Calculated properties

r2SCAN+U run on Co2TeO6 [P42/mnm] finished: gap slope with pressure = 13.8 meV/GPa, computed gap slope with log volume = -3.33 eV, computed least direct gap slope with log volume = -3.41 eV, hydrostatic bulk modulus = 242 GPa